orthorhombic Sc6Ni2Al (Immm)
functional: r²SCAN
mean Bader basin volume V_Bader of Sc: 15.2 Å³
mean Bader basin volume V_Bader of Ni: 25.5 Å³
mean Bader basin volume V_Bader of Al: 36.5 Å³